Simulation summary

We ran DFT-r2SCAN on the Hf-Nb-Ni compound HfNbNi6 (No. 187) and found that its conventional cell volume (Z = 1) is 98.40 Å³ and its volume per atom is 12.30 Å³.
We ran DFT-r2SCAN on silver bismuth disulfide (No. 166) and found that its conventional cell volume (hexagonal axes, 12 atoms) is 267.0 Å³.
When lutetium lead carbide (Lu3PbC) (No. 221) is calculated with DFT-r2SCAN, the conventional cell volume (5 atoms) is 108.2 Å³.
When scandium titanium germanide (ScTiGe) (No. 129) is calculated with rSCAN, the conventional cell volume (6 atoms) is 111.0 Å³ and the volume per atom is 18.50 Å³.
When cesium hexachlorotantalate(V) (No. 186) is calculated with DFT-r2SCAN, the conventional cell volume is 559.8 Å³ and the number of formula units Z is 2.
We ran DFT-PBEsol on copper indium gallium oxide (Cu4In3GaO8) (No. 10) and found that its conventional cell volume is 207.7 Å³ and its number of atoms in the cell is 16.
When scandium aluminate (No. 8) is calculated with vdW-DF2, the conventional cell volume (20 atoms) is 228.0 Å³.
When the Sr-Mg-Zn compound SrMg6Zn4 (No. 187) is calculated with HISS, the conventional cell volume (Z = 1) is 239.6 Å³.
When the Hf-Zr-Nb compound HfZr3Nb (No. 2) is calculated with SevenNet-l3i5 (machine-learned potential), the conventional cell volume (Z = 2) is 224.0 Å³.
We ran DFT-HSE06 on MgZrO3 (I4/mcm) and found that its conventional cell volume is 247.5 Å³, its number of formula units Z is 4 and its volume per atom is 12.37 Å³.
When potassium sodium phosphide (K2NaP) (No. 216) is calculated with mBEEF, the conventional cell volume (16 atoms) is 434.7 Å³.
We ran r²SCAN+rVV10 on copper tungsten selenide (No. 121) and found that its conventional cell volume is 329.3 Å³ and its number of atoms in the cell is 14.
When cubic Laves phase YRh2 is calculated with DFT (LDA), the conventional cell volume (24 atoms) is 403.4 Å³ and the volume per atom is 16.81 Å³.
When copper tungsten silicide (Cu5WSi4) (No. 123) is calculated with HSE12s, the conventional cell volume is 132.6 Å³, the number of formula units Z is 1 and the volume per atom is 13.26 Å³.
We ran DFT (LDA) on ordered Cs0.5K0.5F (No. 166) and found that its conventional cell volume (hexagonal axes, 12 atoms) is 248.6 Å³.
When ScTlSe2 (P63/mmc) is calculated with DFT-PBEsol, the conventional cell volume (Z = 2) is 199.5 Å³.
When thulium formate (No. 160) is calculated with r²SCAN+rVV10, the conventional cell volume (hexagonal axes) is 351.0 Å³ and the number of atoms in the cell is 39.
When the Ir-In-Ga compound Ir2In2Ga (No. 72) is calculated with DFT-r2SCAN, the conventional cell volume (20 atoms) is 361.6 Å³.
We ran WC on Cu3Au-type Pt3Pb and found that its conventional cell volume is 67.83 Å³ and its number of atoms in the cell is 4.
When the Al-Ag compound AlAg2 (No. 139) is calculated with DFT-HSE06, the conventional cell volume is 99.58 Å³ and the number of formula units Z is 2.
When antiperovskite Sr3SnO (Pm-3m) is calculated with HSEsol, the conventional cell volume is 132.1 Å³ and the number of atoms in the cell is 5.
We ran r²SCAN+rVV10 on Rb5GeP3 (No. 62) and found that its conventional cell volume is 1162 Å³ and its number of atoms in the cell is 36.
We ran DFT-PBEsol on Sn3SSeTe (No. 156) and found that its conventional cell volume (Z = 1) is 160.6 Å³.
When bismuth mercury selenide (Bi4HgSe7) (No. 12) is calculated with r²SCAN+rVV10, the conventional cell volume is 684.0 Å³, the number of formula units Z is 2 and the volume per atom is 28.50 Å³.